Task: estimate the r²SCAN+rVV10, harmonic result for ScHf3Zr2CuTe2 (space group Amm2, orthorhombic) (element: Te).
Answer: ratio of the frequencies just above and just below the lowest phonon gap in r2SCAN (1 for a gapless spectrum) 1, zero-point energy (ZPE) calculated with r2SCAN 27.3 meV atom⁻¹, harmonic vibrational entropy at 298 K from r2SCAN 323.1 J/(mol K), tellurium phonon band centre ω_av (r2SCAN) 141 cm^-1, ⟨F⟩_Te (r²SCAN) 163 N/m and single-axis r.m.s. atomic displacement √⟨u²⟩ of Te at T = 0 K (r2SCAN meta-GGA) 0.0326 Å

Task: estimate the r²SCAN, harmonic result for Ta2WMo3 (space group P4mm, tetragonal).
Answer: ratio of the frequencies just above and just below the lowest phonon gap in r2SCAN (1 for a gapless spectrum) 1, zero-point energy (ZPE) calculated with r2SCAN 33.9 meV atom⁻¹ and harmonic vibrational entropy at 298 K from r2SCAN 181.2 J/(mol K)

Task: estimate the r²SCAN, harmonic result for KPt2Se3 (space group P-3m1, trigonal).
Answer: ratio of the frequencies just above and just below the lowest phonon gap in r2SCAN (1 for a gapless spectrum) 1.06, zero-point energy (ZPE) calculated with r2SCAN 26.7 meV atom⁻¹ and harmonic vibrational entropy at 298 K from r2SCAN 231.6 J/(mol K)

Q: What does r²SCAN+rVV10, harmonic give for stannite-type Cu2HgSnTe4?
A: The ratio of the frequencies just above and just below the lowest phonon gap in r2SCAN (1 for a gapless spectrum) is 1, the zero-point energy (ZPE) calculated with r2SCAN is 20.7 meV atom⁻¹ and the harmonic vibrational entropy at 298 K from r2SCAN is 360.0 J/(mol K).

Q: What does r²SCAN, harmonic give for NbO(AsO4) (space group Pnma, orthorhombic)?
A: The ratio of the frequencies just above and just below the lowest phonon gap in r2SCAN (1 for a gapless spectrum) is 1.34, the zero-point energy (ZPE) calculated with r2SCAN is 76.8 meV atom⁻¹ and the harmonic vibrational entropy at 298 K from r2SCAN is 132.3 J/(mol K).

Q: What does r²SCAN, harmonic give for Ir2GaAl (space group P4/mmm)?
A: The ratio of the frequencies just above and just below the lowest phonon gap in r2SCAN (1 for a gapless spectrum) is 1.13, the zero-point energy (ZPE) calculated with r2SCAN is 34.5 meV atom⁻¹ and the harmonic vibrational entropy at 298 K from r2SCAN is 126.8 J/(mol K).

Q: What does r²SCAN, harmonic give for SrMg2(PO4)2 (space group P-3, trigonal)?
A: The ratio of the frequencies just above and just below the lowest phonon gap in r2SCAN (1 for a gapless spectrum) is 1.06, the zero-point energy (ZPE) calculated with r2SCAN is 88.0 meV atom⁻¹ and the harmonic vibrational entropy at 298 K from r2SCAN is 237 J/(mol K).

Task: estimate the r²SCAN, harmonic result for Sr3Nb4O8Te (space group P21/m, monoclinic).
Answer: ratio of the frequencies just above and just below the lowest phonon gap in r2SCAN (1 for a gapless spectrum) 1.12, zero-point energy (ZPE) calculated with r2SCAN 61.0 meV atom⁻¹ and harmonic vibrational entropy at 298 K from r2SCAN 334 J/(mol K)

Task: estimate the r²SCAN, harmonic result for ScRuGe (space group P-62m, hexagonal) (element: Ge).
Answer: ratio of the frequencies just above and just below the lowest phonon gap in r2SCAN (1 for a gapless spectrum) 1, zero-point energy (ZPE) calculated with r2SCAN 36.8 meV atom⁻¹, harmonic vibrational entropy at 298 K from r2SCAN 86.7 J/(mol K), germanium phonon band centre ω_av (r2SCAN) 198 cm^-1, ⟨F⟩_Ge (r²SCAN) 194 N/m and single-axis r.m.s. atomic displacement √⟨u²⟩ of Ge at T = 0 K (r2SCAN meta-GGA) 0.0377 Å

Task: estimate the r²SCAN, harmonic result for Ba3Hf2O7 (space group I4/mmm, tetragonal).
Answer: ratio of the frequencies just above and just below the lowest phonon gap in r2SCAN (1 for a gapless spectrum) 1.03, zero-point energy (ZPE) calculated with r2SCAN 49.1 meV atom⁻¹ and harmonic vibrational entropy at 298 K from r2SCAN 324 J/(mol K)

Q: What does r²SCAN, harmonic give for LiIr2Si (space group Fm-3m, cubic)?
A: The ratio of the frequencies just above and just below the lowest phonon gap in r2SCAN (1 for a gapless spectrum) is 1.76, the zero-point energy (ZPE) calculated with r2SCAN is 52.5 meV atom⁻¹ and the harmonic vibrational entropy at 298 K from r2SCAN is 97.2 J/(mol K).

Task: estimate the r²SCAN+rVV10, harmonic result for Tm2C2Te (space group C2/m, monoclinic).
Answer: ratio of the frequencies just above and just below the lowest phonon gap in r2SCAN (1 for a gapless spectrum) 1.73, zero-point energy (ZPE) calculated with r2SCAN 54.7 meV atom⁻¹ and harmonic vibrational entropy at 298 K from r2SCAN 153.0 J/(mol K)

Q: What does r²SCAN, harmonic give for Sc2TeS2 (space group Fddd, orthorhombic)?
A: The ratio of the frequencies just above and just below the lowest phonon gap in r2SCAN (1 for a gapless spectrum) is 1, the zero-point energy (ZPE) calculated with r2SCAN is 35.3 meV atom⁻¹ and the harmonic vibrational entropy at 298 K from r2SCAN is 153.5 J/(mol K).

Task: estimate the r²SCAN, harmonic result for TaGe2 (space group Pnma).
Answer: ratio of the frequencies just above and just below the lowest phonon gap in r2SCAN (1 for a gapless spectrum) 1, zero-point energy (ZPE) calculated with r2SCAN 30.5 meV atom⁻¹ and harmonic vibrational entropy at 298 K from r2SCAN 98.7 J/(mol K)

Task: estimate the r²SCAN+rVV10, harmonic result for Hg2SeS (space group P-4m2, tetragonal).
Answer: ratio of the frequencies just above and just below the lowest phonon gap in r2SCAN (1 for a gapless spectrum) 1.34, zero-point energy (ZPE) calculated with r2SCAN 22.8 meV atom⁻¹ and harmonic vibrational entropy at 298 K from r2SCAN 195.2 J/(mol K)

Task: estimate the r²SCAN, harmonic result for Mg32GeSi15 (space group Im-3m) (element: Ge).
Answer: ratio of the frequencies just above and just below the lowest phonon gap in r2SCAN (1 for a gapless spectrum) 1, zero-point energy (ZPE) calculated with r2SCAN 42.5 meV atom⁻¹, harmonic vibrational entropy at 298 K from r2SCAN 1210 J/(mol K), germanium phonon band centre ω_av (r2SCAN) 152 cm^-1, ⟨F⟩_Ge (r²SCAN) 112 N/m and single-axis r.m.s. atomic displacement √⟨u²⟩ of Ge at T = 0 K (r2SCAN meta-GGA) 0.0419 Å